Calculated properties

Compound	Space group	Case	Theory	Result
MgSb2S4	C2/m	-	r²SCAN+rVV10	bulk over shear modulus 1.81; longitudinal sound speed 3.56 km/s; transverse sound speed 2.01 km/s; mean sound speed 2.23 km/s; Debye temperature 225 K; minimum lattice thermal conductivity 0.48 W/(m K)
Ga2B2N3As	P3m1	-	r²SCAN	density of states within about 0.2 eV of the Fermi level 0.219 states/eV per atom
Rb6H4Se	Cmcm	-	r²SCAN+rVV10	mean electron effective mass 1.30 electron masses
NaTlNpCl5	C2/c	-	HSE06	calculated least direct gap 3.61 eV
V2InC	R-3m	-	r²SCAN	mean Bader charge (V) 1.20 e; mean Bader charge (In) -0.53 e; mean Bader charge (C) -1.86 e
CsTl2WBr8	P2/m	-	r²SCAN+U+rVV10	field gradient Vzz (Cs) 4.68 ×10²¹ V/m²; field gradient's asymmetry (Cs) 0.28; quadrupole coupling size (Cs) 0.388 MHz; highest NQR line (Cs) 0.083 MHz; field gradient Vzz (Tl) -10.5 ×10²¹ V/m²; field gradient's asymmetry (Tl) 0.67
Li3Ni(BO3)2	P-1	-	r²SCAN+U	electron mass (at 28° from the normal to the bc plane) 17 m_e
GaSH	Amm2	fixed GaSF cell	HSE06+BSE	binding energy of the lowest direct exciton 0.718 eV; energy of the lowest bright exciton 3.303 eV; refractive index at 589 nm with excitons 2.353